Simulation summary

Q: What does r²SCAN+rVV10 give for BaBiPd2Sn (P2_1/m)?
A: The reflectance at a wavelength of 450 nm is 37 %, the reflectance at a wavelength of 550 nm is 53 %, the reflectance at a wavelength of 633 nm is 61 % and the reflectance at a wavelength of 650 nm is 61 %.

Task: estimate the TASK result for CsNa2CuO2 (I4/mmm) (remark: doubtful).
Answer: reciprocal of the direction-averaged inverse hole effective mass 3.587 m_e